{"compound": "orthorhombic SnPdZr", "space_group": "Pnma, No. 62", "method": "r²SCAN", "states at Fermi level with spin-orbit coupling [per eV per atom]": 0.12}
{"compound": "cubic MoWNbTa", "space_group": "F-43m, No. 216", "method": "r²SCAN", "states at Fermi level with spin-orbit coupling [per eV per atom]": 0.60}
{"compound": "monoclinic Sn2La4O", "space_group": "P21/m, No. 11", "method": "r²SCAN", "states at Fermi level with spin-orbit coupling [per eV per atom]": 0.38}
{"compound": "D019 WIr3", "space_group": "P63/mmc", "method": "r²SCAN", "states at Fermi level with spin-orbit coupling [per eV per atom]": 0.50, "cohesive energy with spin-orbit coupling [eV/atom]": 7.05}
{"compound": "tetragonal Pt4HfLa2Ge3", "space_group": "P-4m2, No. 115", "method": "r²SCAN", "states at Fermi level with spin-orbit coupling [per eV per atom]": 0.65}
{"compound": "rhombohedral Re2CrSr4O12", "space_group": "R-3m, No. 166", "method": "r2SCAN+U", "states at Fermi level with spin-orbit coupling [per eV per atom]": 0.22}
{"compound": "tetragonal Hf3P", "space_group": "P42/n, No. 86", "method": "r²SCAN", "states at Fermi level with spin-orbit coupling [per eV per atom]": 0.55, "cohesive energy with spin-orbit coupling [eV/atom]": 6.22}
{"compound": "rhombohedral Ir12SrB6", "space_group": "R-3m, No. 166", "method": "r²SCAN", "states at Fermi level with spin-orbit coupling [per eV per atom]": 0.65}
{"compound": "tetragonal Sn2MgSr", "space_group": "P4/mmm, No. 123", "method": "r²SCAN", "states at Fermi level with spin-orbit coupling [per eV per atom]": 0.37}
{"compound": "tetragonal Sr4Ba2Sb3F2", "space_group": "I4/mmm, No. 139", "method": "r2SCAN+rVV10", "states at Fermi level with spin-orbit coupling [per eV per atom]": 0.58}
{"compound": "monoclinic Pt3SrSb2", "space_group": "C2/m, No. 12", "method": "r²SCAN", "states at Fermi level with spin-orbit coupling [per eV per atom]": 0.47}
{"compound": "orthorhombic Pt6Y5", "space_group": "Cmmm, No. 65", "method": "r²SCAN", "states at Fermi level with spin-orbit coupling [per eV per atom]": 0.64, "cohesive energy with spin-orbit coupling [eV/atom]": 5.89}
{"compound": "orthorhombic AuY2Se", "space_group": "Cmcm, No. 63", "method": "r²SCAN", "states at Fermi level with spin-orbit coupling [per eV per atom]": 0.46}
{"compound": "tetragonal PtIrFe2", "space_group": "P4/mmm, No. 123", "method": "r²SCAN", "states at Fermi level with spin-orbit coupling [per eV per atom]": 0.54, "cohesive energy with spin-orbit coupling [eV/atom]": 5.46}
{"compound": "orthorhombic BiSn3Ta12", "space_group": "Pmmm, No. 47", "method": "r²SCAN", "states at Fermi level with spin-orbit coupling [per eV per atom]": 1.01}
{"compound": "Y4Bi3Sb", "space_group": "P2/c", "method": "r2SCAN+rVV10", "states at Fermi level with spin-orbit coupling [per eV per atom]": 0.14}
{"compound": "monoclinic HfU2Li3S6", "space_group": "C2/m, No. 12", "method": "r²SCAN", "states at Fermi level with spin-orbit coupling [per eV per atom]": 0.25}
{"compound": "tetragonal Au2Ag", "space_group": "I41/amd, No. 141", "method": "r²SCAN", "states at Fermi level with spin-orbit coupling [per eV per atom]": 0.28}
{"compound": "Sr3Pt2In3", "space_group": "C2/m", "method": "r²SCAN", "states at Fermi level with spin-orbit coupling [per eV per atom]": 0.43}
{"compound": "tetragonal BiGa2La5", "space_group": "I4/mcm, No. 140", "method": "r²SCAN", "states at Fermi level with spin-orbit coupling [per eV per atom]": 0.71}
{"compound": "tetragonal Ta4ScC4", "space_group": "I4/m, No. 87", "method": "r²SCAN", "states at Fermi level with spin-orbit coupling [per eV per atom]": 0.17, "cohesive energy with spin-orbit coupling [eV/atom]": 7.95}
{"compound": "tetragonal Pt2Ca5Ge", "space_group": "I4/mcm, No. 140", "method": "r²SCAN", "states at Fermi level with spin-orbit coupling [per eV per atom]": 0.54}
{"compound": "tetragonal Pt2NiZr", "space_group": "P4/mmm, No. 123", "method": "r²SCAN", "states at Fermi level with spin-orbit coupling [per eV per atom]": 0.15, "cohesive energy with spin-orbit coupling [eV/atom]": 6.01}
{"compound": "monoclinic BiPd2Mg8", "space_group": "C2/m, No. 12", "method": "r²SCAN", "states at Fermi level with spin-orbit coupling [per eV per atom]": 0.37}
{"compound": "tetragonal Sn2Ni2Y", "space_group": "I4/mmm, No. 139", "method": "r²SCAN", "states at Fermi level with spin-orbit coupling [per eV per atom]": 0.63}
{"compound": "orthorhombic ZrCuTlTe2Se", "space_group": "Cmcm, No. 63", "method": "r2SCAN+rVV10", "states at Fermi level with spin-orbit coupling [per eV per atom]": 0.012}
{"compound": "tetragonal InZn2Ta", "space_group": "P4/mmm, No. 123", "method": "r²SCAN", "states at Fermi level with spin-orbit coupling [per eV per atom]": 0.22}
{"compound": "cubic Ir2La4F", "space_group": "Fd-3m, No. 227", "method": "r²SCAN", "states at Fermi level with spin-orbit coupling [per eV per atom]": 0.73, "cohesive energy with spin-orbit coupling [eV/atom]": 5.53}
{"compound": "Ca2Pt4AuSi3", "space_group": "P-4m2", "method": "r²SCAN", "states at Fermi level with spin-orbit coupling [per eV per atom]": 0.51}
{"compound": "rhombohedral Y8CTe4S3", "space_group": "R-3m, No. 166", "method": "r²SCAN", "states at Fermi level with spin-orbit coupling [per eV per atom]": 0.34}
{"compound": "triclinic Au7Ag4Ge", "space_group": "P-1, No. 2", "method": "r²SCAN", "states at Fermi level with spin-orbit coupling [per eV per atom]": 0.29}
{"compound": "monoclinic Ga3Pt4Sc2", "space_group": "C2/m, No. 12", "method": "r²SCAN", "states at Fermi level with spin-orbit coupling [per eV per atom]": 0.26}